## GaPd6Ge [P4/mmm]
r²SCAN results
formation enthalpy: -0.4 eV/atom

## RbAgRhF6 [P312]
r²SCAN results
formation enthalpy: -2.0 eV/atom

## KNaCdSn [F-43m]
r2SCAN+D3(BJ) results
formation enthalpy: -0.2 eV/atom

## Mg2HgZn2Te5 [I-4m2]
r2SCAN+D4 results
remark: doubtful: it includes the strain energy of another functional's geometry
formation enthalpy: -0.7 eV/atom

## Mn5Ge [Cmmm]
r²SCAN results
formation enthalpy: -0.1 eV/atom

## Ir2Ni3Sr [Cmcm]
r²SCAN results
formation enthalpy: -0.1 eV/atom

## ordered Rb0.5K0.5InCl4 [I-4]
r2SCAN+rVV10 results
formation enthalpy: -1.8 eV/atom

## Mg2Cd4Se5Te [P3m1]
HSE results
formation enthalpy: -0.9 eV/atom

## AlTl2Mn5 [I4/mmm]
r2SCAN-L results
remark: not the ground state; doubtful: it includes the strain energy of another functional's geometry
formation enthalpy: 0.3 eV/atom

## HfLa2MgO6 [R-3]
HSE results
remark: doubtful: it includes the strain energy of another functional's geometry
formation enthalpy: -3.4 eV/atom

## β-iron disilicide
r²SCAN results
formation enthalpy: -0.3 eV/atom
experiment: formation enthalpy -81.2 kJ/mol (β)

## CoMg14CuO16 [Pmmm]
r2SCAN+U results
formation enthalpy: -2.8 eV/atom

## disodium hexafluorotitanate [P-31m]
GGA-PBEsol results
formation enthalpy: -3.2 eV/atom

## GeSc2S2Te2 [Imm2]
PET-MAD-S 1.6 (machine-learned potential) results
formation enthalpy: -1.2 eV/atom

## C9H16CuN2O7 [P-1]
r2SCAN+rVV10 results
formation enthalpy: -0.6 eV/atom

## Ni2Ir2GeSi [P4/mmm]
WC results
remark: doubtful: it includes the strain energy of another functional's geometry
formation enthalpy: -0.3 eV/atom